Simulation summary

AlGaSb2 (space group P3m1, trigonal) by PET-OMat-S+D3(BJ) (machine-learned potential) → unit cell volume 348.1 Å³, number of formula units Z 3
ScIn3Se6 (space group P3m1) by r2SCAN+rVV10 → cell volume (10 atoms) 273.4 Å³
epsilon1-Cu3Ge (space group Pmmn) by r2SCAN → conventional cell volume 99.09 Å³, number of atoms in the cell 8
CsGaO2 (space group C2/c, monoclinic) by r2SCAN → volume of the unit cell 345.1 Å³, number of atoms in the cell 16
Cd2STe (space group R3m) by SevenNet-l3i5 (machine-learned potential) → cell volume (hexagonal axes, 12 atoms) 372.2 Å³
F2NiS6 (space group C2/m, monoclinic) by optB88-vdW → conventional cell volume 333.3 Å³, number of formula units Z 2
SrBi2O6 (space group P-31m) by SCAN → volume of the unit cell 143.2 Å³, number of formula units Z 1
rock-salt tantalum monocarbide (space group Fm-3m, cubic) by PBE → conventional cell volume 90.04 Å³, number of formula units Z 4
γ-CuTi by PW91 → volume of the unit cell 57.29 Å³, number of formula units Z 2, volume per atom 14.32 Å³
BaNa4P2 (space group R-3m, rhombohedral) by HSE06 → unit cell volume (hexagonal axes, Z = 3) 530.7 Å³
Pb2Ra (space group P-3m1, trigonal) by r2SCAN → volume of the unit cell (3 atoms) 121.4 Å³
CuO3Ta (space group C2/m, monoclinic) by r2SCAN → volume of the conventional unit cell (Z = 8) 549.6 Å³
AlFe2GaRh2Ti2 (space group P-4m2, tetragonal) by PET-OMat-S+D3(BJ) (machine-learned potential) → unit cell volume 102.7 Å³, number of atoms in the cell 8
C2GaO2ScY2 (space group P2/m, monoclinic) by r2SCAN → unit cell volume 234.8 Å³, number of formula units Z 2
MgHfGa2 (space group P4/mmm) by r2SCAN → volume of the unit cell (4 atoms) 69.60 Å³
As2HfNi (space group Pbam, orthorhombic) by r2SCAN+rVV10 → cell volume V (Z = 6) 394.1 Å³